Calculated properties

| Crystal | Space group | Theory | Fröhlich polaron constant α of conduction electrons | Electron-polaron binding energy E_b [meV] | Effective mass of the electron polaron [m_0] | Fröhlich electron-phonon coupling parameter for holes | Stabilisation energy of the hole polaron [meV] | Polaron-renormalized hole effective mass [m_0] |
|---|---|---|---|---|---|---|---|---|
| PrCuSe2 | P21/c | r2SCAN | 0.737 | 16 | 0.35 | 0.889 | 20 | 0.49 |